{"compound": "Sr2FeZnO6", "space_group": "Fm-3m", "method": "PBEsol", "reflectance at 589 nm [%]": 41.09, "extinction coefficient at 589 nm": 2.123, "refractive index at 193 nm": 1.707, "extinction coefficient at 193 nm": 0.219}
{"compound": "NiAl7", "space_group": "Fm-3m", "system": "Co substituting for Ni, 1 in 4", "method": "r2SCAN-L", "remark": "doubtful", "density of states within about 0.4 eV of the Fermi level [states/eV per atom]": 0.438}
{"compound": "V2HfMgO6", "space_group": "P1", "method": "r2SCAN+U", "elastic constant (C44) [GPa]": 93.5, "elastic constant (C55) [GPa]": 84.7, "elastic constant (C66) [GPa]": 91.3, "elastic constant (C14) [GPa]": 0.3, "elastic constant (C15) [GPa]": 1.6, "elastic constant (C16) [GPa]": -12.4}
{"compound": "CsI4", "space_group": "P21/c", "method": "HSE06", "calculated band gap [eV]": 2.47}
{"compound": "C15H15BrN2O3", "space_group": "P-1", "method": "r2SCAN+rVV10", "energy above hull [meV/atom]": 231, "cohesive energy [eV/atom]": 4.93, "density [g/cm³]": 1.72}
{"compound": "Na2Te2O5", "space_group": "C2/c", "system": "C_O defect, at (0.15, 0.5, 0.25), Wyckoff 8f", "method": "HSE06", "remark": "further charges may be stable", "transition level above valence band (+3/+2) [eV]": 0.35, "transition level below conduction band (+3/+2) [eV]": 3.74, "transition level above valence band (+2/-2) [eV]": 2.85, "transition level below conduction band (+2/-2) [eV]": 1.24}
{"compound": "TiOCl", "space_group": "Pmmn", "method": "B3LYP", "remark": "it relaxed far from the starting structure; from a calculation that gave no moduli", "elastic constant C11 [GPa]": 67.0, "elastic constant C12 [GPa]": 20.2, "elastic constant C13 [GPa]": 0.0, "elastic constant C33 [GPa]": 0.1, "elastic constant C44 [GPa]": 0.2, "elastic constant C66 [GPa]": 35.2}
{"compound": "Ca2Rb3H7", "space_group": "I4/mmm", "method": "r2SCAN", "electrons per atom (filled shells, Rb 4p)": 6.0, "band centre from the valence band top (filled shells, Rb 4p) [eV]": -10.00, "electrons per atom (filled shells, H 1s)": 1.6, "band centre from the valence band top (filled shells, H 1s) [eV]": -0.59}
{"compound": "HfPdF6", "space_group": "R-3", "method": "r2SCAN", "electrons per atom (filled shells, Pd 4d)": 8.2, "band centre from the valence band top (filled shells, Pd 4d) [eV]": -1.22, "electrons per atom (filled shells, Hf 5d)": 1.4, "band centre from the valence band top (filled shells, Hf 5d) [eV]": -4.39, "electrons per atom (filled shells, F 2p)": 5.6, "band centre from the valence band top (filled shells, F 2p) [eV]": -3.47}
{"compound": "Sn2MoHfS8", "space_group": "C2/m", "system": "+1.5% isotropic strain within the (010) plane", "method": "PBEsol", "lowest optical phonon at the zone centre (negative if imaginary) [cm⁻¹]": -81.88}
{"compound": "Ni5SrAs3", "space_group": "Cmcm", "method": "r2SCAN", "unscreened plasma energy of free electrons [eV]": 2.59, "least unscreened plasma energy over polarisations [eV]": 2.15, "lowest plasmon [eV]": 17.15, "plasmonic quality −ε1/ε2 at 633 nm": 0.31, "sunlight absorbed by an opaque piece [%]": 43, "daylight through a 10 nm film [%]": 33}
{"compound": "ThNBr", "space_group": "P4/nmm", "system": "N_i defect", "method": "r2SCAN+rVV10 with HSE06 band edges", "remark": "further charges may be stable", "transition level above valence band (+3/+1) [eV]": 1.16, "transition level below conduction band (+3/+1) [eV]": 2.47}
{"compound": "hexagonal V2AlC(0001) on tetragonal Ga2Te5(121)", "method": "r2SCAN+rVV10", "shortest distance across [Å]": 2.52, "interface dipole [eV]": -0.220}
{"compound": "FeSeO3F", "space_group": "P21/c", "system": "temp. 300 K", "method": "r2SCAN+U", "frequency below which heat is carried in 100 nm grains (50%) [cm-1]": 68, "frequency below which heat is carried in 100 nm grains (90%) [cm-1]": 232}
{"compound": "CrTi3C4", "space_group": "Cmmm", "method": "r2SCAN", "density [g/cm³]": 5.154, "mean distance to the nearest neighbour [Å]": 2.124, "lattice constant a [Å]": 6.034, "lattice constant b [Å]": 8.525, "lattice constant c [Å]": 3.052, "mean distance from the Cr site to its 6 nearest neighbours [Å]": 2.116}
{"compound": "RbScO2", "space_group": "R-3m", "method": "r2SCAN", "bulk modulus [GPa]": 106}
{"compound": "Zn2MoHf3", "space_group": "Cmmm", "method": "r2SCAN", "field gradient Vzz (Mo) [×10²¹ V/m²]": 4.07, "field gradient's asymmetry (Mo)": 0.90, "quadrupole coupling size (Mo) [MHz]": 2.16, "highest NQR line (Mo) [MHz]": 0.582}
{"compound": "InTa4Te6Se2", "space_group": "Imm2", "method": "r2SCAN+rVV10", "electron mass (along a) [m_e]": 1.6, "electron mass (along b) [m_e]": 1.9, "electron mass (along c) [m_e]": 2.2}
{"compound": "YAgUS4", "space_group": "Imma", "method": "r2SCAN+rVV10", "states at the Fermi level [per eV per atom]": 0.089}
{"compound": "Sn8AlLa2", "space_group": "P4/mmm", "method": "r2SCAN", "states at the Fermi level per eV per atom of its element (La 5d)": 0.48, "states at the Fermi level per eV per atom of its element (La 4f)": 0.18, "states at the Fermi level per eV per atom of its element (Al 3p)": 0.16, "states at the Fermi level per eV per atom of its element (Sn 5s)": 0.073, "states at the Fermi level per eV per atom of its element (Sn 5p)": 0.42}
{"compound": "RhZr4N2", "space_group": "Cmcm", "method": "r2SCAN", "resistivity times mean free path along worst axis [×10⁻¹⁶ Ω m²]": 42.5}
{"compound": "Li4CeCu3F12", "space_group": "Im-3", "method": "r2SCAN+U", "magnetisation [T]": 0.17, "spin polarisation at Fermi level [%]": -100}
{"compound": "SnInAg", "space_group": "P1", "method": "r2SCAN", "unscreened plasma energy of free electrons [eV]": 5.69, "least unscreened plasma energy over polarisations [eV]": 4.77, "lowest plasmon [eV]": 12.02, "plasmonic quality −ε1/ε2 at 633 nm": 0.84, "sunlight absorbed by an opaque piece [%]": 24, "daylight through a 10 nm film [%]": 15}
{"compound": "CuMgMn3O8", "space_group": "Cm", "method": "r2SCAN+U", "net magnetic moment [μB/atom]": 0.00}